Computed values

- CoRuSi₂ [P2₁]: SevenNet-0 (machine-learned potential) unit-cell volume (8 atoms) 96.46 Å³
- La3Se4 [I-43d]: r2SCAN+rVV10 unit-cell volume (Z = 4) 743.1 Å³
- Ge₂Ta [I4/mcm]: TPSS unit-cell volume (12 atoms) 216.4 Å³
- AlNi₃Pt₄ [I4/mmm]: DFT-r2SCAN unit-cell volume (Z = 2) 213.6 Å³
- Ca2Pd3Au [R-3m]: r2SCAN+rVV10 unit-cell volume (hexagonal axes) 343.4 Å³, number of formula units Z 3
- AgAu₂Zn [R3̄m]: DFT-HSE06 unit-cell volume (hexagonal axes) 203.6 Å³, number of atoms in the cell 12, volume per atom 16.97 Å³
- AlCoTh [C2/m]: DFT-r2SCAN unit-cell volume 234.4 Å³, number of formula units Z 4, volume per atom 19.53 Å³
- brookite TiO2 [Pbca]: rigid-ion Morse (force field) unit-cell volume 259.5 Å³, number of atoms in the cell 24
- L12 MgPt₃: DFT-PBEsol unit-cell volume (Z = 1) 59.80 Å³, volume per atom 14.95 Å³
- CuHg2GaS4 [I-4]: r2SCAN+rVV10 unit-cell volume (Z = 2) 346.7 Å³
- RbAu [Pm-3m]: PET-MAD-S 1.6 (machine-learned potential) unit-cell volume 67.49 Å³, number of atoms in the cell 2
- CdO₂Sn [P4mm]: DFT (LDA) unit-cell volume (Z = 1) 64.90 Å³
- In₂K₂PbSn [P4mm]: MS-PBEl unit-cell volume (Z = 1) 212.7 Å³
- BeNa₂O₁₂Si₅ [C2]: DFT-r2SCAN unit-cell volume (Z = 2) 392.0 Å³
- AlBeSi₂Y [P3m1]: DFT-r2SCAN unit-cell volume (Z = 1) 93.85 Å³, volume per atom 18.77 Å³
- TiW₇ [P4/mmm]: optB86b-vdW unit-cell volume (Z = 1) 126.2 Å³